DFT results

Within r²SCAN, tetragonal CuPd$_3$La$_2$P$_4$ (P$\bar{4}$m2) is found to have a Cu quadrupolar coupling magnitude of 4.11 MHz and a max. NQR freq. (Cu) of 2.06 MHz.
TiRuO4 (Cmmm) was studied in r²SCAN, where its Ru quadrupolar coupling magnitude equals 224 MHz and its max. NQR freq. (Ru) equals 67.2 MHz.
Within r²SCAN, tetragonal ZnRu$_3$V$_2$ (P4/mmm) is found to have a Zn quadrupolar coupling magnitude of 2.34 MHz and a max. NQR freq. (Zn) of 0.703 MHz.
Within r²SCAN, tetragonal Ag$_2$AcGe$_2$ (I4/mmm) is found to have a Ge quadrupolar coupling magnitude of 31.5 MHz and a max. NQR freq. (Ge) of 5.25 MHz.
Within r²SCAN, cubic V$_2$CuSe$_4$ (Fd$\bar{3}$m) is found to have a V quadrupolar coupling magnitude of 4.34 MHz, a max. NQR freq. (V) of 0.923 MHz, an electric field gradient V$_{zz}$ at Se of 3.04 ×10²¹ V/m² and a Se quadrupolar asymmetry parameter η$_Q$ of 0.94.
stranskiite (CuZn$_2$As$_2$O$_8$) was studied in r²SCAN, where its Zn quadrupolar coupling magnitude equals 9.39 MHz, its max. NQR freq. (Zn) equals 2.58 MHz, its electric field gradient V$_{zz}$ at As equals -4.84 ×10²¹ V/m², its As quadrupolar asymmetry parameter η$_Q$ equals 0.23, its As quadrupolar coupling magnitude equals 36.4 MHz and its max. NQR freq. (As) equals 18.3 MHz.
Within r²SCAN+U, tetragonal CrMgSi$_4$O$_{10}$ (P4/ncc) is found to have a Cr quadrupolar coupling magnitude of 16.4 MHz, a max. NQR freq. (Cr) of 8.18 MHz, an electric field gradient V$_{zz}$ at Si of -2.77 ×10²¹ V/m² and a Si quadrupolar asymmetry parameter η$_Q$ of 0.30.
monoclinic Cu$_2$KICl$_2$ (P2$_1$/m) was studied in r²SCAN+rVV10, where its Cu quadrupolar coupling magnitude equals 13.2 MHz, its max. NQR freq. (Cu) equals 6.90 MHz, its electric field gradient V$_{zz}$ at I equals 34.2 ×10²¹ V/m², its I quadrupolar asymmetry parameter η$_Q$ equals 0.18, its I quadrupolar coupling magnitude equals 568 MHz and its max. NQR freq. (I) equals 169 MHz.
monoclinic Ga$_2$Ag$_8$Cu (C2/m) was studied in r²SCAN, where its Ga quadrupolar coupling magnitude equals 9.33 MHz and its max. NQR freq. (Ga) equals 4.67 MHz.
monoclinic ThBaK$_2$O$_4$ (P2/m) was studied in r²SCAN, where its Th quadrupolar coupling magnitude equals 3887 MHz and its max. NQR freq. (Th) equals 1153 MHz.
trigonal CuKRbF$_6$ (P312) was studied in r²SCAN, where its K quadrupolar coupling magnitude equals 5.01 MHz, its max. NQR freq. (K) equals 2.52 MHz, its electric field gradient V$_{zz}$ at Cu equals 14.6 ×10²¹ V/m², its Cu quadrupolar asymmetry parameter η$_Q$ equals 0.02, its Cu quadrupolar coupling magnitude equals 77.5 MHz and its max. NQR freq. (Cu) equals 38.7 MHz.
Within r²SCAN, HfNbGa6 (P4/mmm) is found to have a Nb quadrupolar coupling magnitude of 50.4 MHz and a max. NQR freq. (Nb) of 8.40 MHz.
triclinic C$_9$H$_{15}$NOS (P$\bar{1}$) was studied in r²SCAN+rVV10, where its N quadrupolar coupling magnitude equals 5.02 MHz, its max. NQR freq. (N) equals 3.79 MHz, its electric field gradient V$_{zz}$ at S equals 15.9 ×10²¹ V/m², its S quadrupolar asymmetry parameter η$_Q$ equals 0.48, its S quadrupolar coupling magnitude equals 26.7 MHz and its max. NQR freq. (S) equals 13.8 MHz.
Within r²SCAN+rVV10, orthorhombic NbAgRb$_2$S$_4$ (Fddd) is found to have a S quadrupolar coupling magnitude of 7.98 MHz and a max. NQR freq. (S) of 4.07 MHz.
Within r²SCAN, tetragonal ZnAu$_6$Cu$_2$ (P4$_2$/mnm) is found to have a Zn quadrupolar coupling magnitude of 5.39 MHz and a max. NQR freq. (Zn) of 1.53 MHz.
La2Pt4CuSi3 (P-4m2) was studied in r²SCAN, where its Cu quadrupolar coupling magnitude equals 15.9 MHz and its max. NQR freq. (Cu) equals 7.97 MHz.